DFT results

Ti3CO (C2/c)
functional: r2SCAN
magnetic moment: 0.00 μB/formula unit

Fe5NiRh3Ga (Amm2)
functional: r2SCAN
magnetic moment: 18.40 μB/formula unit

Y3GeN2 (P63/mmc)
functional: r2SCAN
magnetic moment: 0.00 μB/formula unit

Sc6In2N (Fm-3m)
functional: r2SCAN
remark: the magnetic order is undecided
magnetic moment: 2.14 μB/formula unit

AcS2 (P4/mbm)
functional: r2SCAN
magnetic moment: 0.00 μB/formula unit

Rh15(B6AsO18)(BO3)10 (R-3)
functional: B3LYP
magnetic moment: 0.00 μB/formula unit

TiAlO3 (R3c)
functional: revPBE
remark: another spin order may be lower
magnetic moment: 1.0 μB/formula unit

Co3Pd2 (P4/mmm)
functional: optB88-vdW
remark: another spin order may be lower
magnetic moment: 5.98 μB/formula unit

KIr2P2 (I4/mmm)
functional: r2SCAN
magnetic moment: 0.00 μB/formula unit

AcAuAl (Imm2)
functional: r2SCAN
magnetic moment: 0.00 μB/formula unit

CsMoI4 (R3m)
functional: r²SCAN+rVV10
magnetic moment: 3.0 μB/formula unit

CoNi2Al (R-3m)
functional: r²SCAN+rVV10
remark: another spin order may be lower
magnetic moment: 2.68 μB/formula unit

Rb2HgH4 (Cmcm)
functional: r²SCANh
magnetic moment: 0.00 μB/formula unit

Co3Pd (P63/mmc)
functional: r2SCAN
magnetic moment: 5.98 μB/formula unit

Ir2Pt3Ga (C2/m)
functional: r2SCAN
magnetic moment: 0.00 μB/formula unit

MoPt2Te6 (C2/m)
functional: r²SCAN+rVV10
remark: another spin order may be lower
magnetic moment: 2.59 μB/formula unit